DFT results

Calculations on MgKCsBr4 [P2_1/m, no. 11] with r2SCAN+rVV10 yield a ΔE_hull of 45 meV atom⁻¹, a cohesive energy (E_coh) of 3.23 eV atom⁻¹ and a mass density of 3.42 g/cm^3.
Calculations on rhodochrosite (MnCO3) [R-3c] with r2SCAN+U yield a phonon cutoff frequency of 1554 cm^-1, a highest LO phonon frequency at Γ of 1554 cm^-1, a phonon band centre of 550 cm^-1, a TD derived from the average phonon frequency of 1054 K, a maximum phonon gap width Δω_max of 320 cm^-1 and a zero-point energy (ZPE) of 102.2 meV atom⁻¹.
Calculations on Mg2SrBaF8 [I-4, no. 82] with DFT-r2SCAN yield a C16 of 17.2 GPa.
With DFT-r2SCAN, we obtain for Ni2Zr4N [Fd-3m, no. 227] a F_vib(50 K) of 38 meV atom⁻¹, a F_vib(100 K) of 35 meV atom⁻¹, a F_vib(200 K) of 18 meV atom⁻¹, a F_vib(298 K) of -9 meV atom⁻¹, a F_vib(600 K) of -134 meV atom⁻¹ and a F_vib(1000 K) of -358 meV atom⁻¹.
Calculations on P-3m1 TiSe2(0001) on R3m Sb2TeSe2(0001) with r2SCAN+rVV10 yield a shortest nearest-neighbor distance across the interface of 3.58 Å.
Calculations on MgTaIr2 [P4/mmm] with DFT-r2SCAN yield a volume of 15.7 Å3/atom.
Calculations on SnIn4O8 [C2/m, no. 12] (ε_[001] = -1.6%, uniaxial) with DFT-HSE06 yield a theoretical VBM–CBM gap of 2.74 eV.
Calculations on CuNiSr [P-6m2, no. 187] with DFT-r2SCAN yield a bulk modulus B0 of 61 GPa.
Calculations on NaGdRe4O16·4H2O [P-4n2, no. 118] with r2SCAN with spin–orbit coupling yield a spin magnetisation of 0.18 T.
Calculations on Mg4AuGe [P4/mmm] with DFT-r2SCAN yield an absorptive part of the interband relative permittivity at 0.5 eV of 30, an absorptive part of the interband relative permittivity at 0.75 eV of 34, an absorptive part of the interband relative permittivity at 1 eV of 33, an absorptive part of the interband relative permittivity at 1.25 eV of 21, an absorptive part of the interband relative permittivity at 1.5 eV of 14 and an absorptive part of the interband relative permittivity at 2 eV of 7.5.
Calculations on Au at the Zn position in Zn2AgMg [I4/mmm, no. 139] (site fraction 1/16) with DFT-HSE06 yield a D(E) averaged from about 0.4 eV below to about 0.4 eV above EF of 0.244 states/eV per atom.
With DD-RSH-CAM, we obtain for W at the Sb position in weberite calcium pyroantimonate (crystallographic site 4b, atomic coordinates (0, 0, 0.5)) (remark: further charges may be stable) a (+1/0) thermodynamic transition level above the valence band edge of 3.86 eV.